Simulation summary

According to r2SCAN, Zn7SeTe6 (R3m) has a unit cell volume (hexagonal axes, Z = 3) of 1164 Å³.
At the PET-MAD-S 1.6+D3(BJ) (machine-learned potential) level, Al2 S1 Se2 (Imm2) shows a unit cell volume (Z = 2) of 236.7 Å³.
According to r2SCAN+D3(BJ), CuAu-ordered In₀.₅Ga₀.₅Sb has a unit cell volume of 125.8 Å³ and a number of atoms in the cell of 4.
At the r2SCAN level, Ac2 As2 Mn2 O3 (I4/mmm) shows a unit cell volume of 330.3 Å³ and a number of atoms in the cell of 18.
According to RPBE, Ge3 O8 Si1 (Immm) has a unit cell volume of 229.4 Å³ and a number of formula units Z of 2.
According to r2SCAN, Hf2Zr5B4N4 (P63/mmc) has a unit cell volume of 360.6 Å³ and a number of atoms in the cell of 30.
At the r2SCAN level, In2 Pt1 Y5 (Pbam) shows a unit cell volume (Z = 2) of 441.3 Å³.
At the r2SCAN level, O2 Se1 (Pbcm) shows a unit cell volume of 177.6 Å³ and a number of atoms in the cell of 12.
At the r2SCAN level, L10 FePd (P4/mmm) shows a unit cell volume of 27.38 Å³ and a number of formula units Z of 1.
According to PBEsol, Au3 Na1 Se4 Zr1 (P4̄3m) has a unit cell volume (9 atoms) of 235.0 Å³ and a volume per atom of 26.11 Å³.
At the WC level, ordered Hf₀.₅Zr₀.₅Mo₂N₃ (P3m1) shows a unit cell volume (12 atoms) of 126.6 Å³.
At the PBE level, Ge2 Si1 V9 (P4̄m2) shows a unit cell volume (24 atoms) of 320.4 Å³.
According to r2SCAN, Sc2Co2Al (Immm) has a unit cell volume (10 atoms) of 156.7 Å³.
According to TM, Al3 Co2 (P3̄m1) has a unit cell volume (Z = 1) of 66.23 Å³.
According to r2SCAN+rVV10, F2 Mg2 O1 (P3̄m1) has a unit cell volume (5 atoms) of 51.75 Å³.
At the PBE level, BiVO4 (Cmmm) shows a unit cell volume of 157.6 Å³ and a number of formula units Z of 2.